Simulation summary

r2SCAN, on the structure from r2SCANh, of the electrons alone, at long wavelengths run on In3Sn3RuSi2AsO8 (R3) finished: refractive index in r2SCAN = 2.850, birefringence in r2SCAN = 0.040